- CS$_4$Y$_5$ (I4/mmm, tetragonal): r²SCAN shear elastic modulus 62.7 GPa, elastic modulus (E) 155 GPa, lateral contraction ratio ν 0.24, theoretical density 4.76 g/cm^3, B 97.6 GPa, universal anisotropy 0.70
- CaCu$_2$Ge$_2$ (I4/mmm, tetragonal), hole carriers: r2SCAN + spin-orbit coupling (remark: The undoped crystal's own electrons and holes change the coefficient by 10 μV/K or more up to 10²¹ per cm³ at 300 K, up to 10²¹ at 600 K and up to 10²¹ at 900 K, and the second set's often at heavier doping and lower temperature too. Those values hang on the overlap, and on giving electrons and holes the same relaxation time. r2SCAN can close a real gap) thermopower at 900 K for a doping level of 1e+18 cm⁻³ 5 μV/K, thermopower at 900 K for a doping level of 1e+19 cm⁻³ 5 μV/K, thermopower at 900 K for a doping level of 1e+20 cm⁻³ 5 μV/K, thermopower at 900 K for a doping level of 1e+21 cm⁻³ 4 μV/K
- GaS$_3$Sc$_4$ (I4/mmm, tetragonal): r²SCAN room-temperature resistivity 23.8 μΩ cm
- double perovskite Ba$_2$INaO$_6$ (1 1 0) surface, thickness t = 11.7 Å: PBEsol surface ionization potential (IP) 5.70 eV